Computed values

Q: What does r²SCAN give for Cu3Co3S8 (space group R-3m, no. 166)?
A: The ε_2^inter(3 eV) is 8.7 and the ε_2^inter(5 eV) is 2.8.

Task: estimate the PBEsol result for PbSn3Se4 (space group Cmmm, no. 65).
Answer: lowest ω_opt(Γ) (< 0 if imaginary) 23.91 cm-1

Q: What does r2SCAN+rVV10 give for zinc sulfide (ZnS) (space group R3m, no. 160) (no spin)?
A: The formation enthalpy is -0.7 eV/atom.
Measurements on ZnS (zinc blende, F-43m) find a formation enthalpy of -49.2 kcal/mol (298 K).

Q: What does HSE06 give for RaSr2As2 (space group P-3m1, no. 164)?
A: The calculated bandgap is 2.0 eV.